r²SCAN predicts that orthorhombic TiPt2Si (No. 63) has an energy above the convex hull of 52 meV atom⁻¹, an E_coh per atom of 6.12 eV per atom, a total density of states (TDOS) at EF of 0.51 per eV per atom, a γ_band of 4.80 mJ/(mol K²), a density of 12.89 g/cm³ and an E_form (SOC) of -0.927 eV per atom.
r²SCAN predicts that monoclinic SnZnNi4 (No. 12) has an energy above the convex hull of 104 meV atom⁻¹, an E_coh per atom of 3.96 eV per atom, a total density of states (TDOS) at EF of 0.62 per eV per atom, a γ_band of 8.70 mJ/(mol K²), a density of 9.39 g/cm³ and an E_form (SOC) of -0.070 eV per atom.
r²SCAN gives hexagonal Al3Hf4C6 (No. 194) an energy above the convex hull of 0.0 meV atom⁻¹, an E_coh per atom of 7.07 eV per atom, a total density of states (TDOS) at EF of 0.06 per eV per atom, a γ_band of 1.9 mJ/(mol K²), a density of 9.25 g/cm³ and an E_form (SOC) of -0.771 eV per atom.
r²SCAN gives Sc3Ni2Sn4 (C2/m) an energy above the convex hull of 40 meV atom⁻¹, an E_coh per atom of 4.37 eV per atom, a total density of states (TDOS) at EF of 0.51 per eV per atom, a γ_band of 10.89 mJ/(mol K²), a density of 6.59 g/cm³ and an E_form (SOC) of -0.549 eV per atom.